According to r2SCAN, Ga7P2As4Sb [R3m] has an a of 4.010 Å and a unit-cell edge length c of 68.85 Å.
According to r2SCAN, Cr5As4 [I4/m] has an elastic stiffness C11 of 103 GPa, an elastic stiffness C12 of 57.1 GPa, an elastic stiffness C13 of 22.5 GPa, an elastic stiffness C33 of 138 GPa, an elastic stiffness C44 of 57.0 GPa and an elastic stiffness C66 of 67.3 GPa.